Q: What does DFT (r2SCAN) give for MnNbSe5 [P21/m] (remark: the magnetic order is undecided)?
A: The total spin moment is 0.00 μB/formula unit.

Task: estimate the hybrid DFT (HSE06) result for BaTeO3 [P21/m].
Answer: total spin moment 0.00 μB/formula unit

Task: estimate the DFT (r2SCAN) result for Zr2Nb6Fe11 intermetallic [P-6m2].
Answer: total spin moment 21.93 μB/formula unit

Task: estimate the DFT (r2SCAN) result for HgCu2SiSe4 [Pmn21].
Answer: total spin moment 0.00 μB/formula unit

Q: What does DFT (r2SCAN) give for As2O3 [I213]?
A: The total spin moment is 0.00 μB/formula unit.

Q: What does hybrid DFT (HSE06) give for sulvanite-type NbCu3Te4?
A: The total spin moment is 0.00 μB/formula unit.

Q: What does DFT (r2SCAN) give for BaPd2F6 [I4/mmm]?
A: The total spin moment is 0.00 μB/formula unit.

Task: estimate the DFT (r2SCAN) result for lanthanum thorium tantalum oxide (LaThTaO6) [C2].
Answer: total spin moment 0.00 μB/formula unit

Task: estimate the hybrid DFT (HSE06) result for lithium copper bromide (Li3CuBr6) [R3] (remark: another spin order may be lower).
Answer: total spin moment 2.0 μB/formula unit

Q: What does DFT (PBEsol) give for RuCo intermetallic [Pm] (remark: another spin order may be lower)?
A: The total spin moment is 0.85 μB/formula unit.

Task: estimate the r2SCAN+rVV10 result for Tl2ZnSnTe4 [I-42m].
Answer: total spin moment 0.00 μB/formula unit

Q: What does DFT (r2SCAN) give for manganese rhenium iron boride (MnRe2FeB4) [Pm] (remark: another spin order may be lower)?
A: The total spin moment is 5.30 μB/formula unit.

Task: estimate the r2SCANh result for PtGe11O24 [C2/c].
Answer: total spin moment 0.00 μB/formula unit

Q: What does DFT (r2SCAN) give for Sc3CoSn3 intermetallic [C2/m]?
A: The total spin moment is 0.00 μB/formula unit.

Q: What does DFT (r2SCAN) give for Ni2PdCu6 intermetallic [P-6m2]?
A: The total spin moment is 0.68 μB/formula unit.

Task: estimate the DFT (r2SCAN) result for copper silicide (Cu3Si) [I4/mmm].
Answer: total spin moment 0.00 μB/formula unit